First-principles data

AgBi2SbS6 [R3]
functional: r2SCAN+rVV10
barrier height for polarisation switching, upper bound: 177 meV/atom
upper bound on the polar well depth: 177 meV/atom
energy of the nonpolar reference structure relative to the polar phase: 177 meV/atom

C5H12CdCl3N [Cc]
functional: r2SCAN+rVV10
barrier height for polarisation switching, upper bound: 579 meV/atom
energy of the nonpolar reference structure relative to the polar phase: 310 meV/atom

α-Ge3N4
functional: r2SCAN meta-GGA
barrier height for polarisation switching, upper bound: 181 meV/atom
upper bound on the polar well depth: 181 meV/atom
energy of the nonpolar reference structure relative to the polar phase: 181 meV/atom

CaSc2ZrO6 [R3]
functional: r2SCAN meta-GGA
barrier height for polarisation switching, upper bound: 156 meV/atom
upper bound on the polar well depth: 71.2 meV/atom
upper bound on the theoretical polarization switching field: 37.2 MV/cm
energy of the nonpolar reference structure relative to the polar phase: 156 meV/atom